Simulation summary

Within r²SCAN+rVV10, Th<sub>3</sub>Ge<sub>2</sub> in P4/mbm, tetragonal is found to have an adhesion energy per unit area on MgO(001) at the r²SCAN+rVV10 level of 0.80 J/m².
Cr2O3 in R-3c was studied in r²SCAN+rVV10, where its adhesion energy per unit area on MgO(001) at the r²SCAN+rVV10 level equals 1.43 J/m², its interfacial energy with MgO(001) (r2SCAN+rVV10) equals 2.24 J/m² and its r2SCAN+rVV10 wetting ratio with MgO(001) equals 0.30.
ThBC in P4<sub>1</sub>22, tetragonal was studied in r²SCAN+rVV10, where its adhesion energy per unit area on MgO(001) at the r²SCAN+rVV10 level equals 0.78 J/m², its interfacial energy with MgO(001) (r2SCAN+rVV10) equals 2.38 J/m² and its r2SCAN+rVV10 wetting ratio with MgO(001) equals 0.21.